Computed values

compound, symmetry, method, result
ZrCo6Zn6, Immm, DFT-r2SCAN, nearest neighbours (Co–Co) 2.41 Å; nearest neighbours (Co–Zn) 2.48 Å; nearest neighbours (Zn–Zn) 2.56 Å; nearest neighbours (Zr–Zn) 2.84 Å
Ra2AgF8, "Immm, no. 71", DFT-r2SCAN, nearest neighbours (Ag–F) 1.94 Å; nearest neighbours (F–F) 1.98 Å; nearest neighbours (Ra–F) 2.77 Å
ZnFe5O8, "I-4m2, no. 119", r²SCAN+U, nearest neighbours (Zn–O) 1.98 Å; nearest neighbours (Fe–O) 1.99 Å
LaNiGa3, "I-4m2, no. 119", DFT-r2SCAN, nearest neighbours (Ga–Ga) 2.49 Å; nearest neighbours (Ni–Ga) 2.49 Å; nearest neighbours (La–Ga) 3.25 Å
NbCuGa, "Amm2, no. 38", DFT-r2SCAN, nearest neighbours (Cu–Cu) 2.45 Å; nearest neighbours (Cu–Ga) 2.45 Å; nearest neighbours (Ga–Ga) 2.45 Å; nearest neighbours (Nb–Cu) 2.85 Å; nearest neighbours (Nb–Nb) 2.86 Å
Ni5Pd, "Pmmn, no. 59", DFT-r2SCAN, nearest neighbours (Ni–Ni) 2.44 Å; nearest neighbours (Ni–Pd) 2.53 Å
CaCd2O3, "P-3m1, no. 164", DFT-r2SCAN, nearest neighbours (Ca–O) 2.36 Å; nearest neighbours (Cd–O) 2.36 Å
BaNiAl4, Pmma, DFT-r2SCAN, nearest neighbours (Ni–Al) 2.29 Å; nearest neighbours (Ba–Ni) 3.48 Å
Rb3Sr2PaSe6, "C2/m, no. 12", r²SCAN+rVV10, nearest neighbours (Pa–Se) 2.81 Å; nearest neighbours (Sr–Se) 3.10 Å; nearest neighbours (Rb–Se) 3.38 Å
Zn2MnO4, "P4322, no. 95", r²SCAN+U, nearest neighbours (Mn–O) 1.88 Å; nearest neighbours (Zn–O) 1.96 Å
BaYCuCoO5, "P4mm, no. 99", r²SCAN+U, nearest neighbours (Co–O) 1.78 Å; nearest neighbours (Cu–O) 1.94 Å; nearest neighbours (Y–O) 2.35 Å; nearest neighbours (Ba–O) 2.75 Å
BaSbTe3, "P212121, no. 19", r²SCAN+rVV10, nearest neighbours (Sb–Te) 2.86 Å; nearest neighbours (Te–Te) 3.07 Å; nearest neighbours (Ba–Te) 3.41 Å